Formula, Space group, Method, Absorption cross section per unit volume of a small sphere in water from 400 to 700 nm [μm²/μm³], Absorption cross section per unit volume of a small sphere in water from 700 to 1350 nm [μm²/μm³]
CoMn3Ti2, "R-3m, #166", r2SCAN, 14, 4.7
Ag3In4Sr2Zn, "P-4m2, #115", r2SCAN, 28, 4.5
PPd6Sn2, "P-62m, #189", r2SCAN, 17, 4.3
CoHfSi, "P4/nmm, #129", r2SCAN, 19, 3.5
GeLa4SSe2, "Imma, #74", r2SCAN+rVV10, 18, 17
Pt7SnSb2, I4/mmm, r2SCAN, 15, 3.2
Hf4S8Y, "R-3m, #166", r2SCAN, 6.9, 20
Sc2Se4Zr, "C2/m, #12", r2SCAN, 11, 9.3
AuCo2FeN, "P4/mmm, #123", r2SCAN, 14, 5.9
GeRh4Zn3, "R-3m, #166", r2SCAN, 17, 7.5
Ni4RuAl5, P4/mmm, r2SCAN, 23, 7.4
Al2AuCaZn, "I4mm, #107", r2SCAN, 18, 5.3
Au10BaIn2, "Fmmm, #69", r2SCAN, 23, 3.0
MgScZr, "P4/nmm, #129", r2SCAN, 17, 4.3
Ag2GaIn, "R3m, #160", r2SCAN, 8.4, 2.2
Au8Sc2Zn, "Immm, #71", r2SCAN, 19, 4.9
AgSi4Zr4, "C2/m, #12", r2SCAN, 14, 4.8
Pd5Cu7, C2/m, r2SCAN, 20, 4.5
PtTiZn, "Cmcm, #63", r2SCAN, 15, 4.5
Sc4NiPt2Zn, R-3m, r2SCAN, 24, 8.4
Y2Ni12P7, P-3, r2SCAN, 18, 6.0
LaBiSb, Cmcm, r2SCAN+rVV10, 14, 7.0
Pd10SrY, "Pmmm, #47", r2SCAN, 18, 4.6
Sr2Rh4GaAs3, P-4m2, r2SCAN, 25, 5.7
Au2Pd5Y, "I4/mmm, #139", r2SCAN, 16, 4.5
PdS3Y4, "Cmmm, #65", r2SCAN, 28, 11
C2MoZr, "R-3m, #166", r2SCAN, 15, 4.4
BaGa4Pt, "Pmma, #51", r2SCAN, 13, 5.0
BaIn2Mg2, "P4/nmm, #129", r2SCAN, 17, 8.7
AuMn2NRh, "P4/mmm, #123", r2SCAN, 14, 4.4
Al5Co2CuTi2, "P4/mbm, #127", r2SCAN, 13, 3.4
AuPbSm, "P63/mmc, #194", r2SCAN, 16, 5.3